hR24-WB3 | r2SCAN+rVV10 | cell volume (hexagonal axes): 218.4 Å³ | number of formula units Z: 6
KAgCl2 (R-3m) | DFT-LDA | cell volume (hexagonal axes, Z = 3): 393.8 Å³